First-principles data

Compound & Space group & System & Functional & Near-Fermi-level density of states (DOS, window half-width ≈ 0.2 eV) [states/eV per atom] \\
\hline
Al$_{5}$Ni$_{4}$Rh & P4/mmm & - & HSE06 & 0.240 \\
CuRhSe$_{4}$ (100) & P2/m & 19.2 Å thick & TM & 0.469 \\